Simulation summary

r2SCAN predicts that Ti8Al4C3O [No. 164] has an interband ε2 (3 eV) of 13 and an interband ε2 (5 eV) of 13. r2SCAN gives ScNb2Al [No. 123] a states at the Fermi level of 0.60 per eV per atom. r2SCAN gives alpha-MoB2 [P6/mmm] a mean interband ε2 from 800 to 2500 nm of 47. r2SCAN gives Ca2In3Ge2 [No. 65] an electrons per atom (filled shells, Ge 4p) of 3.3 and a band centre from the Fermi level (filled shells, Ge 4p) of -2.97 eV. r2SCAN+rVV10 predicts that BaAu2SiTe4 [No. 23] has an energy of formation of -0.58 eV/atom. r2SCAN gives LaCo2Sn2 [No. 12] a plasma frequency of 1.96 eV, a rms Fermi velocity of 2.46 ×10⁵ m/s, a resistivity times mean free path of 34.4 ×10⁻¹⁶ Ω m², a lowest plasma frequency of 1.41 eV, a highest plasma frequency of 2.56 eV and a resistivity times mean free path along best axis of 21.9 ×10⁻¹⁶ Ω m². r2SCAN gives the (111) surface of ThNiSn [F-43m] (ending in Sn over Ni, from the bulk band edges) a surface electron affinity of 4.19 eV. r2SCAN gives Tl8Bi [No. 139] a reflectance (450 nm) of 72 %, a reflectance (550 nm) of 72 %, a reflectance (633 nm) of 73 % and a reflectance (650 nm) of 73 %. PBEsol+DMFT at 600 K with a fixed double counting, paramagnetic predicts that Ti4CrAl3 [No. 123] (double counting: fixed, bands: pbesol, kelvin: 600) has a paramagnet's gap by DMFT of 0.0 eV, a mass enhancement by DMFT of 2.01, an electronic heat capacity coefficient γ by DMFT, per formula unit of 68.6 mJ/(mol K²), a lasting local moment by DMFT of 2.07 μB and an instantaneous local moment by DMFT of 2.83 μB. r2SCAN gives La2Pt3ZnGa4 [P-4m2] an interband ε2 (0.5 eV) of 71, an interband ε2 (0.75 eV) of 44, an interband ε2 (1 eV) of 27, an interband ε2 (1.25 eV) of 27, an interband ε2 (1.5 eV) of 24 and an interband ε2 (2 eV) of 14. r2SCAN+U gives K2CrCl5·H2O [No. 62] an energy above hull of 0.0 meV/atom and a density of 2.33 g/cm³. r2SCAN+rVV10 gives a neutral vacancy on the Ge sublattice in germanium(IV) sulfide (GeS2) [No. 137] (Ge-rich growth conditions) a change of net moment of 0.0 μB. r2SCAN+rVV10 predicts that C28H24Cl2CuN16O8 [No. 2] has an energy above hull of 506 meV/atom, a cohesive energy of 4.74 eV/atom and a density of 1.79 g/cm³. HSE06+D3(BJ) gives Ta2CSe2 [No. 166] (remark: without LO-TO splitting) a top optical phonon of 625 cm-1. r2SCAN+rVV10 predicts that MgCdMnTe3 [No. 156] has a sizes of spin moments (with spin-orbit coupling, Mn) of 4.39 μB. DD-r2SCANH with spin-orbit coupling predicts that zinc-blende CdTe [F-43m] has a computed band gap of 1.57 eV. In the lab, it shows a band gap of 1.45 eV (cubic). r2SCAN+rVV10 predicts that the (33-1) surface of Zn3TeSe2 [No. 9] (Zn-terminated, with Zn2TeSe2 beneath and, on the other side, Zn2TeSe2-terminated, with Zn beneath) has a mean surface energy of 0.50 J/m² and a mean tensile surface stress averaged over directions of 0.3 N/m. r2SCAN predicts that BaMg2RhGa [No. 123] has a permittivity at 633 nm (ε1) of 10 and a permittivity at 633 nm (ε2) of 11. r2SCAN predicts that Zn3(PO4)2 [P21/c] has a mean electron mass of 0.43 m_e. r2SCAN predicts that CaNi2AsP [No. 107] has a wavelength (dip in reflectance) of 610 nm and a reflectance (dip in reflectance) of 43 %. r2SCAN+U gives Sr4AmTi5O15 [No. 12] a site moments (Am) of 6.21 μB. r2SCAN predicts that ordered Sr0.2Ca0.8O [No. 12] (temperature: 300 K) has a median free path (heat carriers) of 32 nm, a median speed (heat carriers) of 3.9 km/s and a median lifetime (heat carriers) of 7.3 ps. PBEsol gives ordered MgSn0.75Ge0.25P2 [No. 1] a hole mass (harmonic mean over directions) of 0.343 m_e. HSE06+SOC predicts that conduction-band electrons in ordered W0.75Mo0.25Te1.5Se0.5 [No. 156] has a Seebeck coefficient at 300 K (doping 1e+18 per cm³) of -402 μV/K, a Seebeck coefficient at 300 K (doping 1e+19 per cm³) of -217 μV/K and a Seebeck coefficient at 300 K (doping 1e+20 per cm³) of -58 μV/K. PBEsol gives LaYCN2O2 [P3m1] (remark: doubtful) a mean electron mass of 1.50 m_e. r2SCAN gives Sm3Co2Ge3 [No. 63] a field gradient Vzz (Co) of -5.58 ×10²¹ V/m², a field gradient's asymmetry (Co) of 0.84, a quadrupole coupling size (Co) of 56.6 MHz and a highest NQR line (Co) of 11.2 MHz. GLLB-SC gives LiAgIn2Se4 [No. 82] ((100)-plane biaxial strain: +1%) a computed band gap of 1.88 eV. r2SCAN predicts that Hf4Si2CN [P-3m1] has a density of states within about 0.2 eV of the Fermi level of 0.330 states/eV per atom, a shear modulus (Hill average) of 110.5 GPa, a Young's modulus (Hill average) of 275.0 GPa, an elastic constant C11 of 289.6 GPa, an elastic constant C12 of 97.59 GPa and an elastic constant C13 of 131.7 GPa. r2SCAN predicts that TiPt2Zn2 [No. 12] has a colour CIELAB (L*) of 79, a colour CIELAB (a*) of 0.00, a colour CIELAB (b*) of 1 and a colour CIELAB (C*) of 1. r2SCAN gives YAlS3 [No. 62] a strongest infrared line of 251 cm-1, a strongest infrared line's intensity of 705 km/mol, a total infrared intensity of 3555 km/mol and a highest polar longitudinal frequency of 421 cm-1. HSE06+D3 gives Ga5As5H5I2BrCl2 [No. 156] an energy of formation of -0.40 eV/atom. r2SCAN gives Ba4Ag2Au [C2/m] a states at Fermi level with spin-orbit coupling of 0.75 per eV per atom.